r²SCAN+rVV10 run on LiZnCl₃ [Cmc2₁, no. 36] finished: cell volume V = 425.6 Å³, number of atoms in the cell = 20, volume per atom = 21.28 Å³
DFT (PBE) run on ordered Zr₀.₅Ti₀.₅SnO₄ [I4̄, no. 82] finished: conventional cell volume (24 atoms) = 274.2 Å³, volume per atom = 11.42 Å³
PET-OMAD-S (machine-learned potential) run on KLi₂LaBi₂ [P3̄m1, no. 164] finished: volume of the unit cell = 181.3 Å³, number of atoms in the cell = 6
DFT (PBEsol) run on IrPdO4 [Cmmm] finished: unit-cell volume (Z = 2) = 128.1 Å³
r²SCAN+SOC run on AgGaSnS4 [I-4] finished: unit cell volume = 339.7 Å³, number of atoms in the cell = 14
r2SCAN meta-GGA run on KNaC2N2 [Pmc21] finished: unit cell volume = 380.0 Å³, number of formula units Z = 2, volume per atom = 31.66 Å³
r2SCAN meta-GGA run on CaHg2Cl6 [P-31m] finished: unit cell volume (Z = 1) = 238.9 Å³
r2SCAN meta-GGA run on beta-molybdenum diboride finished: cell volume V (hexagonal axes) = 164.6 Å³, number of atoms in the cell = 18
r2SCAN meta-GGA run on Rb₂(N₃)Br [I4/mmm, no. 139] finished: volume of the unit cell = 295.8 Å³, number of atoms in the cell = 12
r2SCAN meta-GGA run on V₂CrSi [Ama2, no. 40] finished: unit-cell volume = 195.2 Å³, number of atoms in the cell = 16
DFT (PBEsol) run on ordered In₀.₈Al₀.₂P₀.₆Sb₀.₄ [R3m, no. 160] finished: cell volume V (hexagonal axes) = 833.8 Å³, number of atoms in the cell = 30, volume per atom = 27.79 Å³
r²SCAN+rVV10 run on V₃Ir [Fm3̄m, no. 225] finished: volume of the conventional unit cell (16 atoms) = 210.8 Å³
CHGNet 0.3.0 (machine-learned potential) run on NbWO₅ [I4mm, no. 107] finished: unit cell volume = 264.9 Å³, number of formula units Z = 2
SevenNet-l3i5 (machine-learned potential) run on ScGaAlN₃ [Imm2, no. 44] finished: volume of the conventional unit cell (Z = 2) = 120.4 Å³
r2SCAN meta-GGA run on CaIr₄Zn₂Ge₂ [I4/mmm, no. 139] finished: volume of the unit cell (18 atoms) = 286.7 Å³
r2SCAN meta-GGA run on LiBaMnS3 [P21/m] finished: unit-cell volume = 260.9 Å³, number of atoms in the cell = 12
HSE06 hybrid DFT run on Ti₂CSn [C2/m, no. 12] finished: unit cell volume = 118.9 Å³, number of formula units Z = 2, volume per atom = 14.86 Å³
HSEsol run on Li₅Te₂Br [Imm2, no. 44] finished: unit cell volume (Z = 2) = 379.7 Å³
DFT-LDA run on Ge₂HfTiO₆ [Fm3̄m, no. 225] finished: cell volume = 480.5 Å³, number of formula units Z = 4, volume per atom = 12.01 Å³
r2SCAN meta-GGA run on cubic perovskite calcium titanate finished: cell volume V = 57.10 Å³, number of formula units Z = 1, volume per atom = 11.42 Å³
RPBE run on Heusler Ru₂VSi finished: cell volume (16 atoms) = 212.2 Å³
WC run on KAlGe [P4/nmm, no. 129] finished: volume of the conventional unit cell (Z = 2) = 151.0 Å³
PET-OMat-S+D3(BJ) (machine-learned potential) run on MoSeTe [P6₃mc, no. 186] finished: cell volume V (Z = 2) = 130.7 Å³
HSEsol run on RbScSe₂ [R3̄m, no. 166] finished: unit cell volume (hexagonal axes, 12 atoms) = 319.9 Å³
r2SCAN meta-GGA run on PdMn7 [Fm-3m] (remark: doubtful) finished: conventional cell volume = 493.6 Å³, number of atoms in the cell = 32
RPBE run on ZrIrSn [P-62c] finished: cell volume = 356.6 Å³, number of atoms in the cell = 18, volume per atom = 19.81 Å³
r²SCAN+rVV10 run on SrCdO₂ [R3̄m, no. 166] finished: unit-cell volume (hexagonal axes) = 176.0 Å³, number of atoms in the cell = 12, volume per atom = 14.67 Å³
r2SCAN meta-GGA run on BaZr(AsO₄)₂ [C2/m, no. 12] finished: unit cell volume (24 atoms) = 385.4 Å³
BEEF-vdW run on AlSBr [Pmn2₁, no. 31] finished: unit cell volume = 170.0 Å³, number of atoms in the cell = 6, volume per atom = 28.34 Å³
DFT (PBE) run on CsCuCl₅ [C2/c, no. 15] finished: unit cell volume (28 atoms) = 936.6 Å³, volume per atom = 33.45 Å³
MACE-MPA-0+D3(BJ) (machine-learned potential) run on In₃GaP₄ [P4̄m2, no. 115] finished: unit cell volume = 195.9 Å³, number of formula units Z = 1
PET-OMat-S+D3(BJ) (machine-learned potential) run on Ba4SbBr5 [Immm] finished: conventional cell volume = 836.5 Å³, number of formula units Z = 2